Simulation summary

Crystal, Symmetry, Method, Result
Ra3P6O6N8, P-3, r²SCAN, electric field gradient (EFG) Vzz at phosphorus nuclei 4.28 ×10²¹ V/m²; EFG asymmetry (P) 0.25; electric field gradient (EFG) Vzz at oxygen nuclei 8.63 ×10²¹ V/m²; EFG asymmetry (O) 0.08; magnitude of CQ(O) 5.34 MHz; maximum oxygen nuclear quadrupole resonance (NQR) frequency 1.60 MHz
Mg(AsF6)2, P-1, r2SCAN+rVV10, electric field gradient (EFG) Vzz at magnesium nuclei -0.33 ×10²¹ V/m²; EFG asymmetry (Mg) 0.91; magnitude of CQ(Mg) 1.57 MHz; maximum magnesium nuclear quadrupole resonance (NQR) frequency 0.421 MHz; electric field gradient (EFG) Vzz at arsenic nuclei 3.56 ×10²¹ V/m²; EFG asymmetry (As) 0.17
PuGe3, No. 221, r²SCAN, electric field gradient (EFG) Vzz at germanium nuclei 13.6 ×10²¹ V/m²; EFG asymmetry (Ge) 0.04; magnitude of CQ(Ge) 64.6 MHz; maximum germanium nuclear quadrupole resonance (NQR) frequency 10.8 MHz
K2CaCr2O8·2H2O, No. 2, r²SCAN, electric field gradient (EFG) Vzz at potassium nuclei 1.08 ×10²¹ V/m²; EFG asymmetry (K) 0.72; magnitude of CQ(K) 1.58 MHz; maximum potassium nuclear quadrupole resonance (NQR) frequency 0.856 MHz; electric field gradient (EFG) Vzz at calcium nuclei -1.35 ×10²¹ V/m²; EFG asymmetry (Ca) 0.49
Tl2SiS3, No. 12, r2SCAN+rVV10, electric field gradient (EFG) Vzz at silicon nuclei -2.45 ×10²¹ V/m²; EFG asymmetry (Si) 0.98
LaYAlGe, No. 38, r²SCAN, electric field gradient (EFG) Vzz at lanthanum nuclei 2.40 ×10²¹ V/m²; EFG asymmetry (La) 0.17; magnitude of CQ(La) 11.9 MHz; maximum lanthanum nuclear quadrupole resonance (NQR) frequency 2.55 MHz; electric field gradient (EFG) Vzz at yttrium nuclei -2.31 ×10²¹ V/m²; EFG asymmetry (Y) 0.71
Tl8Br4Cl3F, No. 12, r2SCAN+rVV10, electric field gradient (EFG) Vzz at fluorine nuclei -1.18 ×10²¹ V/m²; EFG asymmetry (F) 0.10
Ni2ZrSb, No. 194, r²SCAN, electric field gradient (EFG) Vzz at nickel nuclei -2.65 ×10²¹ V/m²; EFG asymmetry (Ni) 0.00; magnitude of CQ(Ni) 10.4 MHz; maximum nickel nuclear quadrupole resonance (NQR) frequency 5.19 MHz; electric field gradient (EFG) Vzz at zirconium nuclei -2.05 ×10²¹ V/m²; EFG asymmetry (Zr) 0.00
Ti2Ge3Si, No. 51, r²SCAN, electric field gradient (EFG) Vzz at silicon nuclei -3.47 ×10²¹ V/m²; EFG asymmetry (Si) 0.02
LuY3S4, No. 12, r²SCAN, electric field gradient (EFG) Vzz at lutetium nuclei 0.61 ×10²¹ V/m²; EFG asymmetry (Lu) 0.71; magnitude of CQ(Lu) 51.1 MHz; maximum lutetium nuclear quadrupole resonance (NQR) frequency 10.4 MHz
SrGe2I6, No. 12, r2SCAN+rVV10, electric field gradient (EFG) Vzz at strontium nuclei -2.10 ×10²¹ V/m²; EFG asymmetry (Sr) 0.68; magnitude of CQ(Sr) 15.5 MHz; maximum strontium nuclear quadrupole resonance (NQR) frequency 2.49 MHz; electric field gradient (EFG) Vzz at germanium nuclei -0.78 ×10²¹ V/m²; EFG asymmetry (Ge) 0.44
C12H10O2S2, No. 14, r2SCAN+rVV10, electric field gradient (EFG) Vzz at oxygen nuclei -17.1 ×10²¹ V/m²; EFG asymmetry (O) 0.18; magnitude of CQ(O) 10.6 MHz; maximum oxygen nuclear quadrupole resonance (NQR) frequency 3.16 MHz; electric field gradient (EFG) Vzz at sulfur nuclei 16.1 ×10²¹ V/m²; EFG asymmetry (S) 0.32
Ba6SbP3, P21/m, r2SCAN+rVV10, electric field gradient (EFG) Vzz at antimony nuclei -3.47 ×10²¹ V/m²; EFG asymmetry (Sb) 0.38; magnitude of CQ(Sb) 45.6 MHz; maximum antimony nuclear quadrupole resonance (NQR) frequency 13.3 MHz
TiNbWZn, No. 99, r²SCAN, electric field gradient (EFG) Vzz at titanium nuclei 0.69 ×10²¹ V/m²; EFG asymmetry (Ti) 0.00; magnitude of CQ(Ti) 4.15 MHz; maximum titanium nuclear quadrupole resonance (NQR) frequency 0.889 MHz; electric field gradient (EFG) Vzz at niobium nuclei 4.24 ×10²¹ V/m²; EFG asymmetry (Nb) 0.00
Au6GaGe, No. 2, r²SCAN, electric field gradient (EFG) Vzz at gallium nuclei 10.1 ×10²¹ V/m²; EFG asymmetry (Ga) 0.69; magnitude of CQ(Ga) 41.8 MHz; maximum gallium nuclear quadrupole resonance (NQR) frequency 22.5 MHz; electric field gradient (EFG) Vzz at germanium nuclei 13.0 ×10²¹ V/m²; EFG asymmetry (Ge) 0.55
TaNbFe4, No. 216, r²SCAN, electric field gradient (EFG) Vzz at tantalum nuclei 0.00 ×10²¹ V/m²; electric field gradient (EFG) Vzz at niobium nuclei 0.00 ×10²¹ V/m²; electric field gradient (EFG) Vzz at iron nuclei -4.12 ×10²¹ V/m²; EFG asymmetry (Fe) 0.00
Rb4AcU3Te8, No. 166, r2SCAN+rVV10, electric field gradient (EFG) Vzz at actinium nuclei 5.54 ×10²¹ V/m²; EFG asymmetry (Ac) 0.00
Tl3USn2Se6, C2/m, r2SCAN+rVV10, electric field gradient (EFG) Vzz at tin nuclei 0.79 ×10²¹ V/m²; EFG asymmetry (Sn) 0.95
bismuth titanium niobate, No. 107, r²SCAN, electric field gradient (EFG) Vzz at titanium nuclei -2.00 ×10²¹ V/m²; EFG asymmetry (Ti) 0.00; magnitude of CQ(Ti) 11.9 MHz; maximum titanium nuclear quadrupole resonance (NQR) frequency 2.55 MHz; electric field gradient (EFG) Vzz at niobium nuclei 5.17 ×10²¹ V/m²; EFG asymmetry (Nb) 0.00
C20H20N6O8Zn, No. 2, r2SCAN+rVV10, electric field gradient (EFG) Vzz at zinc nuclei -3.61 ×10²¹ V/m²; EFG asymmetry (Zn) 0.87; magnitude of CQ(Zn) 10.7 MHz; maximum zinc nuclear quadrupole resonance (NQR) frequency 2.88 MHz
PdPt6B3, No. 1, r²SCAN, electric field gradient (EFG) Vzz at palladium nuclei 8.15 ×10²¹ V/m²; EFG asymmetry (Pd) 0.24; magnitude of CQ(Pd) 130 MHz; maximum palladium nuclear quadrupole resonance (NQR) frequency 38.6 MHz
BaRh6Sb4, No. 187, r²SCAN, electric field gradient (EFG) Vzz at barium nuclei -3.07 ×10²¹ V/m²; EFG asymmetry (Ba) 0.00; magnitude of CQ(Ba) 17.5 MHz; maximum barium nuclear quadrupole resonance (NQR) frequency 8.77 MHz
MgV2Ni9, No. 123, r²SCAN, electric field gradient (EFG) Vzz at magnesium nuclei 0.10 ×10²¹ V/m²; EFG asymmetry (Mg) 0.00; magnitude of CQ(Mg) 0.504 MHz; maximum magnesium nuclear quadrupole resonance (NQR) frequency 0.151 MHz; electric field gradient (EFG) Vzz at vanadium nuclei 0.42 ×10²¹ V/m²; EFG asymmetry (V) 0.00
Sc5ON4, No. 71, r²SCAN, electric field gradient (EFG) Vzz at oxygen nuclei 0.52 ×10²¹ V/m²; EFG asymmetry (O) 0.45; magnitude of CQ(O) 0.320 MHz; maximum oxygen nuclear quadrupole resonance (NQR) frequency 0.092 MHz
BaMn2O3, No. 71, r2SCAN+U, electric field gradient (EFG) Vzz at barium nuclei 5.51 ×10²¹ V/m²; EFG asymmetry (Ba) 0.28; magnitude of CQ(Ba) 31.4 MHz; maximum barium nuclear quadrupole resonance (NQR) frequency 15.9 MHz; electric field gradient (EFG) Vzz at manganese nuclei 2.36 ×10²¹ V/m²; EFG asymmetry (Mn) 0.36
WMoSe4, No. 164, r2SCAN+rVV10, electric field gradient (EFG) Vzz at tungsten nuclei -17.5 ×10²¹ V/m²; EFG asymmetry (W) 0.00; electric field gradient (EFG) Vzz at molybdenum nuclei -7.11 ×10²¹ V/m²; EFG asymmetry (Mo) 0.00; magnitude of CQ(Mo) 3.78 MHz; maximum molybdenum nuclear quadrupole resonance (NQR) frequency 1.13 MHz
Sc4RhPdGa2, No. 166, r²SCAN, electric field gradient (EFG) Vzz at rhodium nuclei 0.78 ×10²¹ V/m²; EFG asymmetry (Rh) 0.00; electric field gradient (EFG) Vzz at palladium nuclei -0.64 ×10²¹ V/m²; EFG asymmetry (Pd) 0.00; magnitude of CQ(Pd) 10.2 MHz; maximum palladium nuclear quadrupole resonance (NQR) frequency 3.06 MHz
MgPd2Ga4, No. 136, r²SCAN, electric field gradient (EFG) Vzz at magnesium nuclei 2.25 ×10²¹ V/m²; EFG asymmetry (Mg) 0.32; magnitude of CQ(Mg) 10.8 MHz; maximum magnesium nuclear quadrupole resonance (NQR) frequency 3.18 MHz; electric field gradient (EFG) Vzz at palladium nuclei 2.70 ×10²¹ V/m²; EFG asymmetry (Pd) 0.14
NaZn3(CO3)4, No. 155, r²SCAN, electric field gradient (EFG) Vzz at sodium nuclei -0.69 ×10²¹ V/m²; EFG asymmetry (Na) 0.00; magnitude of CQ(Na) 1.74 MHz; maximum sodium nuclear quadrupole resonance (NQR) frequency 0.870 MHz; electric field gradient (EFG) Vzz at zinc nuclei 1.00 ×10²¹ V/m²; EFG asymmetry (Zn) 0.73
RbPbRhCl6, No. 149, r2SCAN+rVV10, electric field gradient (EFG) Vzz at rhodium nuclei 1.05 ×10²¹ V/m²; EFG asymmetry (Rh) 0.00; electric field gradient (EFG) Vzz at chlorine nuclei 17.3 ×10²¹ V/m²; EFG asymmetry (Cl) 0.47; magnitude of CQ(Cl) 34.1 MHz; maximum chlorine nuclear quadrupole resonance (NQR) frequency 17.7 MHz
YbAl2Ge2, No. 164, r²SCAN, electric field gradient (EFG) Vzz at aluminum nuclei 0.00 ×10²¹ V/m²; electric field gradient (EFG) Vzz at germanium nuclei -0.02 ×10²¹ V/m²
Au2Zn2Bi, No. 139, r²SCAN, electric field gradient (EFG) Vzz at zinc nuclei 0.44 ×10²¹ V/m²; EFG asymmetry (Zn) 0.00; magnitude of CQ(Zn) 1.30 MHz; maximum zinc nuclear quadrupole resonance (NQR) frequency 0.389 MHz; electric field gradient (EFG) Vzz at bismuth nuclei -4.55 ×10²¹ V/m²; EFG asymmetry (Bi) 0.00